Compound, Space group, Functional, Result
InAlSb2, R-3m, r²SCAN, "unit cell volume (hexagonal axes, 12 atoms) 310.5 Å³"
ZnYRbTe3, No. 63, GGA-PBE, unit-cell volume 860.2 Å³; number of formula units Z 4